DFT results

## Ba₂PdGe₃ (space group P6/mmm)
r²SCAN results
volume of the unit cell: 326.3 Å³
number of formula units Z: 2

## Sn₂Si₃GeN₈ (space group Pm)
r²SCAN results
volume of the conventional unit cell (14 atoms): 174.3 Å³